{"formula": "Co2PtNi", "sg": "P4/mmm", "xc": "DFT (r2SCAN)", "total magnetic moment [μB per formula unit]": 5.19}